DFT results

Calculations on Rh (111) bonded to HfO2 (210) (polar orthorhombic hafnia structure) with r2SCAN+rVV10 with HSE06 band edges yield a Schottky barrier Φ_n of 3.23 eV.

Calculations on a-Ge39Te33Se28 with r2SCAN+rVV10 (remark: a learned potential made the glass; its conductivities tend to be high) yield a Cahill-Watson-Pohl minimum thermal conductivity at T = 300 K of 0.29 W/m·K, a κ_min (Cahill-Pohl, high-T limit) of 0.29 W/m·K, a longitudinal acoustic (LA) sound velocity v_LA of 2.42 km/s and a transverse speed of sound of 1.34 km/s.

With r2SCAN+rVV10, we obtain for Fm-3m ErSb(100) on Fd-3m La2Zr2O7(110) (remark: this method failed a lab check: work of separation) an ideal work of separation of 0.74 J/m².

With r2SCAN+rVV10 with HSE06 band edges, we obtain for the point defect Ni_Mg in ordered Mg0.5Cd0.5Te in Pmn21 a number of unpaired electrons in the +1 charge state of 3, a number of unpaired electrons in the 0 charge state of 2 and a number of unpaired electrons in the -1 charge state of 1.

Calculations on Sc3Ni2Rh in P4/mmm with DFT (r2SCAN) yield a rigidity modulus of 53.9 GPa, an elastic modulus of 142 GPa, a Poisson's ratio σ of 0.31, a calculated density of 6.17 g/cm³, a bulk modulus of 127 GPa and an elastic anisotropy (universal index) of 0.02.

With DFT (r2SCAN), we obtain for ScSi3 in Cmcm a formation enthalpy of -0.27 eV per atom.

Calculations on Rb3Al2H9 in P63/mmc with DFT (r2SCAN) yield a first-neighbor distance r(Al–H) of 1.68 Å and a first-neighbor distance r(Rb–H) of 2.88 Å.

Calculations on La2MgIn9 in P4/mmm with DFT (r2SCAN) yield a worst-axis resistivity scaling figure of merit ρ_0 × λ of 20.3 ×10⁻¹⁶ Ω m².

Calculations on Ti2TaNbNi2Al10 in I4/mmm with HISS yield a computed electronic band gap of 0.00 eV.

Calculations on Ir4Bi3SbP4 in P1 with hybrid DFT (HSE06) yield a computed electronic band gap of 0.69 eV.

Calculations on TiSi3C4 in P3m1 with LC-ωPBE yield a computed direct gap E_g,dir of 6.780 eV.

Calculations on VCoNi2 in Cmcm with DFT (r2SCAN) yield a net magnetization of 0.00 μB/atom.

With DFT (r2SCAN), we obtain for ScZnGa5 in P4/mmm a bare conduction-electron plasma energy E_p of 6.66 eV, a smallest principal Drude plasma energy ħω_p of 6.54 eV, a lowest plasmon frequency of 14.05 eV, a quasi-static Q_LSPR (−ε_1/ε_2) at 633 nm of 0.72, a solar absorptance of an opaque sample of 25 % and a daylight transmission at 10 nm thickness of 15 %.

Calculations on the SiAsSe3 (10-17) surface in R-3 (Se-terminated, with Se (out of SiSe), Si (out of SiSe), Se, As and Se beneath, from the bulk band edges) with r2SCAN+rVV10 yield an E_vac − E_VBM of 5.45 eV.

With DFT (r2SCAN), we obtain for a dilute Bi solute in AlB2-type TiB2 in P6/mmm (remark: it replaces Ti) a ΔH_sol at saturation of 7.62 eV and a relaxation volume ΔV_rel of 14.0 Å³ per solute atom.

Calculations on As on Se's site in AgInP2Se6 in P-31c (in the growth that favours it most) with r2SCAN+rVV10 with HSE06 band edges yield a defect formation energy with E_F halfway between the VBM and CBM of 0.91 eV.

Calculations on LiDyO2 in P21/c with DFT (r2SCAN) (remark: without LO-TO splitting) yield a highest phonon wavenumber at q = 0 (without LO–TO splitting) of 640 cm^-1.

With HSE06 with spin–orbit coupling, we obtain for electron transport in CuAsO3 in R-3 a Seebeck coefficient α for a doping density of 1e+18/cm³ at 300 K of -322 uV/K, a Seebeck coefficient α for a doping density of 1e+19/cm³ at 300 K of -141 uV/K and a Seebeck coefficient α for a doping density of 1e+20/cm³ at 300 K of -36 uV/K.

Calculations on TaNb3Co4P4 in Pm with SevenNet-l3i5 (machine-learned potential) yield an isotropic shear modulus μ (Hill approximation) of 81.75 GPa, a Young's modulus (Voigt–Reuss–Hill average) of 219.8 GPa, a highest Γ-point phonon frequency of the simulation cell of 379.6 cm^-1, an energy relative to the composition-weighted average of TaCoP and NbCoP in their Pnma forms of -1.204 meV/atom, a ν (Hill average) of 0.344 and a polycrystalline longitudinal sound velocity of 6.247 km/s.

With DFT (r2SCAN), we obtain for MgScCrS4 in Imma a rigidity modulus of 31 GPa and an elastic modulus of 82 GPa.

With SevenNet-0 (machine-learned potential), we obtain for Mg2CaBN3 in P63/mmc a lowest zone-center optical phonon frequency (negative if imaginary) of 51.32 cm^-1.

With DFT (r2SCAN), we obtain for Ir5Ga4Al in P4/mmm a ħω_p of 4.56 eV, a root-mean-square Fermi velocity of 5.36 ×10⁵ m/s, an electrical resistivity times electron MFP of 17.5 ×10⁻¹⁶ Ω m², a lowest plasma frequency ω_p of 4.47 eV, a largest principal plasma frequency of 4.74 eV and a ρ × λ (best axis) of 14.3 ×10⁻¹⁶ Ω m².

With DFT (r2SCAN), we obtain for Ba2MgPt3Ga4 in P-4m2 a bandwidth of hyperbolic dispersion of 0.00 eV and an average interband dielectric loss factor ε″ over the 800–2500 nm band of 34.

With DFT (r2SCAN), we obtain for BaLa2Ga6 in P6/mmm a real permittivity ε′ at 633 nm of 4.9 and an imaginary part of the dielectric function at 633 nm of 11.

With r2SCAN+rVV10, we obtain for PdSbSe4 in C2/m a stiffness matrix element C46 of -0.3 GPa.

Calculations on PdRu in P-6m2 (3 + 3 superlattice) with hybrid DFT (HSE06) yield a V/N of 14.0 Å3/atom.

Calculations on CsLaMnS3 in Cmcm with hybrid DFT (HSE06) yield a computed electronic band gap of 3.07 eV.

With DFT (r2SCAN), we obtain for KEuVO4 in Cmcm a spontaneous magnetization of 0.73 T.

With r2SCAN with HSE06 band edges, we obtain for a crystalline V3Al electrode on amorphous HfO2, interfacial oxygen 7 nm⁻² (remark: a learned potential made the glass; doubtful) a Schottky barrier Φ_p of 4.016 eV.

Calculations on ScTe in P63/mmc ((0001) in-plane biaxial strain of +1.6%, no out-of-plane cell relaxation) with DFT (r2SCAN) yield an electronic DOS in a window of about ±0.2 eV centered on the Fermi energy of 0.630 states/eV per atom, an energy relative to the unstrained structure of 5.686 meV/atom and an avg. in-plane stress (+ = tension) of 2.156 GPa.

With r2SCAN+rVV10 shifted to the HSE06 gap, we obtain for C6H9FO4 in P212121 an optical absorption edge at 1 μm⁻¹ (direct transitions only) of 6.09 eV, a computed absorption edge offset above E_g of 0.11 eV, an optical absorption edge at 10 μm⁻¹ (direct transitions only) of 6.82 eV, an optical absorption coefficient for vertical transitions at a wavelength of 589 nm of 0.00 per μm and a η_max of an ideal 0.5 μm thick solar cell (direct transitions only) of 0.0 %.

With DFT (r2SCAN), we obtain for B2 LuAu a rigidity modulus of 41.0 GPa, an elastic modulus of 109 GPa, a Poisson's ratio σ of 0.33, a calculated density of 14.4 g/cm³, a bulk modulus of 107 GPa and an elastic anisotropy (universal index) of 0.14.